Calculated properties

When calcite-type InBO3 (temperature: 300) is calculated with Boltzmann equation in r2SCAN, the κ_l,avg (300 K, phonon BTE, r2SCAN) is 16.66 W/m-K, the r2SCAN phonon thermal conductivity κ_ph in the direction of poorest heat conduction at 300 K is 16.6 W/m-K, the κ_L,max/κ_L,min at 300 K (r2SCAN, BTE) is 1.01, the average relative linewidth ⟨Γ/ω⟩ at 300 K from the r2SCAN phonon Boltzmann equation is 1.06 % and the off-diagonal fraction κ_OD/κ_L at 300 K (BTE, r2SCAN) is 1.68 %.

When TiN/CdTe (001) is calculated with DFT-r2SCAN, the interface energy per unit area is 1.19 J m⁻².